DFT results

We ran HSE12s on Fe2BC3 (Fmm2, no. 42) (remark: doubtful: it relaxed to a cell whose proportions differ from the given one's by over 8%) and found that its unit cell volume is 418.3 Å³ and its number of formula units Z is 8. We ran PBEsol on SrAu2Al2 (P4/nmm, no. 129) and found that its unit cell volume (Z = 2) is 208.3 Å³. When BaNi2Si2 (I4/mmm, no. 139) is calculated with r2SCAN+rVV10, the unit cell volume is 191.7 Å³, the number of atoms in the cell is 10 and the volume per atom is 19.17 Å³. We ran r2SCAN on PdSeS (Pca21) and found that its unit cell volume is 260.4 Å³ and its number of formula units Z is 4. When PrCuGe (P-6m2, no. 187) is calculated with r2SCAN, the unit cell volume is 64.05 Å³ and the number of atoms in the cell is 3. We ran PET-OMat-S (machine-learned potential) on LaCuZn2Si (Imm2, no. 44) and found that its conventional cell volume is 184.7 Å³ and its number of formula units Z is 2. When AgLaF4 (P4/mmm) is calculated with r2SCAN, the conventional cell volume (Z = 1) is 95.19 Å³ and the volume per atom is 15.86 Å³. We ran MACE-MPA-0 (machine-learned potential) on ZnSnO3 (C2/m) and found that its unit cell volume is 255.1 Å³ and its number of atoms in the cell is 20. We ran HSE06 on Pb6SiGeO2 (P4/mmm, no. 123) and found that its unit cell volume (10 atoms) is 243.8 Å³ and its volume per atom is 24.38 Å³. We ran r2SCAN on W2CrIr9 (P4/mmm, no. 123) and found that its unit cell volume (Z = 1) is 172.0 Å³. We ran PBEsol on Sm2CoGa8 (P4/mmm) and found that its conventional cell volume is 196.5 Å³ and its number of atoms in the cell is 11. We ran HSE06 on TaZn2 (Fd-3m) and found that its volume of the conventional unit cell is 355.8 Å³, its number of atoms in the cell is 24 and its volume per atom is 14.82 Å³. When Si2CO6 (C222, no. 21) is calculated with PBEsol, the unit cell volume (18 atoms) is 208.4 Å³. We ran SevenNet-0 (machine-learned potential) on FeCo5Al6 (Cmmm) and found that its conventional cell volume (Z = 2) is 279.4 Å³. When Ca2VN3 (C2/c) is calculated with r2SCAN, the conventional cell volume is 670.6 Å³ and the number of atoms in the cell is 48. We ran PBE on KRhIn (F-43m, no. 216) and found that its unit-cell volume (12 atoms) is 319.1 Å³ and its volume per atom is 26.59 Å³. We ran r2SCAN+rVV10 on ScAgBi2 (P4/nmm, no. 129) and found that its volume of the conventional unit cell (Z = 2) is 194.2 Å³. When NaTc2O2Cl6 (Immm) is calculated with r2SCAN+rVV10, the unit cell volume is 429.2 Å³ and the number of atoms in the cell is 22. When alpha-MoB2 (P6/mmm, no. 191) is calculated with SevenNet-0 (machine-learned potential), the unit cell volume (3 atoms) is 26.68 Å³. We ran r2SCAN+rVV10 on Zr2TaGe6 (C222, no. 21) and found that its unit cell volume is 308.7 Å³ and its number of atoms in the cell is 18. We ran r2SCAN on RbCa4AsO3 (P-6m2, no. 187) and found that its unit cell volume is 220.1 Å³ and its number of formula units Z is 1. We ran PBEsol on Zr2VCo2Cu (C2/m, no. 12) and found that its cell volume (Z = 2) is 170.0 Å³ and its volume per atom is 14.17 Å³. When Ga4GeBi2Se (I-42m) is calculated with r2SCAN, the volume of the unit cell (Z = 2) is 445.1 Å³. We ran r2SCAN+D3(BJ) on bcc In and found that its conventional cell volume is 51.40 Å³, its number of atoms in the cell is 2 and its volume per atom is 25.70 Å³.